DFT results

| compound | symmetry | method | absorption cross section per particle volume (C_abs/V) for a small sphere immersed in water, 400 to 700 nm [μm²/μm³] | absorption cross section per particle volume (C_abs/V) for a small sphere immersed in water, 700 to 1350 nm [μm²/μm³] |
|---|---|---|---|---|
| SrRhCu2 | No. 59 | r²SCAN | 17 | 6.0 |
| CaPtZn11 | No. 12 | r²SCAN | 14 | 2.8 |
| SrIrPd2Al4 | No. 166 | r²SCAN | 26 | 5.7 |
| Ba2MgAu | No. 123 | r²SCAN | 34 | 12 |
| CoNi3Si8 | No. 221 | r²SCAN | 7.7 | 9.7 |
| Ni7Ge3 | No. 12 | r²SCAN | 20 | 4.0 |
| ordered Ta0.75Nb0.25V2 | No. 156 | r²SCAN | 9.3 | 3.0 |
| PdAu | No. 51 | r²SCAN | 19 | 5.2 |
| FrNbTe3 | No. 186 | r2SCAN+rVV10 | 15 | 7.7 |
| Sr2Zn5In | Cmcm | r²SCAN | 22 | 4.5 |
| Ru5Si3 | No. 193 | r²SCAN | 13 | 4.4 |
| Y2MgCu3Ga4 | P-4m2 | r²SCAN | 21 | 6.0 |
| SrPt4In | No. 216 | r²SCAN | 13 | 5.0 |
| YScW2C3 | No. 8 | r²SCAN | 18 | 6.0 |
| RuZnP | No. 62 | r²SCAN | 9.9 | 4.9 |
| Ba4IrAuI2 | No. 10 | r2SCAN+rVV10 | 12 | 12 |
| La2Ru | No. 62 | r²SCAN | 11 | 5.5 |
| PdIn | No. 63 | r²SCAN | 30 | 3.0 |
| Sc4Pd5Pt4 | No. 87 | r²SCAN | 13 | 4.9 |
| HfRhAl | No. 62 | r²SCAN | 14 | 4.1 |
| La2MgAu4Al3 | No. 115 | r²SCAN | 26 | 5.5 |
| Mg3Ir3CuGa2 | No. 189 | r²SCAN | 17 | 6.2 |
| ErAl2 | Fd-3m | r²SCAN | 12 | 4.0 |
| ScAu8Al2 | No. 12 | r²SCAN | 15 | 3.6 |
| Au5Zn3 | No. 65 | r²SCAN | 21 | 1.9 |
| Mg2Pd3Cu | No. 123 | r²SCAN | 24 | 4.7 |
| SbAs3 | No. 160 | r2SCAN+rVV10 | 7.4 | 3.1 |
| Nb2Mn3Si | No. 194 | r²SCAN | 11 | 3.6 |
| HfFe4Zn | No. 216 | r²SCAN | 16 | 4.4 |
| ScPd6Sn2 | C2/m | r²SCAN | 19 | 5.2 |
| Ti3NbB4 | No. 6 | r²SCAN | 12 | 5.5 |
| CaMg3Au4 | No. 123 | r²SCAN | 13 | 2.2 |